- cadmium mercury oxide (Cd$_4$HgO$_5$) (C2/m), +2.4% biaxial strain in the (001) plane: r2SCAN meta-GGA mean atomic volume 13.7 A^3/atom